DFT results

At the PBEsol+DMFT level, the (11-20) surface of ZrTiAs2 in R3m (7.3 Å film) shows an electronic specific-heat coefficient γ of 8.020 mJ/(mol K²).
According to r²SCAN, ordered Sr₀.₂Ca₀.₈Sn₃ in P4/mmm has an E_above_hull of 60 meV per atom, a cohesive energy per atom of 3.31 eV atom⁻¹, an electronic DOS g(EF) of 0.23 per eV per atom, an unenhanced Sommerfeld coefficient γ of 2.20 mJ/(mol K²), a volumetric mass density of 6.25 g/cm^3 and a formation energy with SOC of -0.358 eV atom⁻¹.